DFT results

1. Tb2TeS2 in Immm: HSE06 (remark: 4f moments left out) total magnetic moment per formula unit 0.00 μB
2. C14H14CuN8O12 in P-1: r2SCAN+rVV10 net magnetic moment 1.00 μB per formula unit
3. NdCu2Al5 in Immm: r2SCAN (remark: 4f moments left out) total magnetic moment 0.00 μB per formula unit
4. ScInMnMoO6 in R3: PBEsol (remark: another spin order may be lower) net magnetic moment 7.0 μB/formula unit
5. KYO2 in R-3m: r2SCAN+U magnetic moment 0.00 μB/formula unit
6. CrIr3 in Pm-3m: BEEF-vdW total spin moment 1.27 μB per formula unit
7. BaSr(CO3)2 in P2_1/m: r2SCAN magnetic moment per formula unit 0.00 μB
8. FeCuNi5 in Imm2: r2SCAN (remark: another spin order may be lower) total magnetic moment per formula unit 6.23 μB
9. In8W7Se14S8 in R3: r2SCAN total magnetic moment per formula unit 0.00 μB
10. Rb2NiCl6 in I4/mmm: r2SCAN+rVV10 net moment per formula unit 2.00 μB
11. Rb2BeF4 in Fddd: r2SCAN net moment 0.00 μB/formula unit
12. Si3BP5 in P1: r2SCAN+rVV10 magnetic moment 0.00 μB/formula unit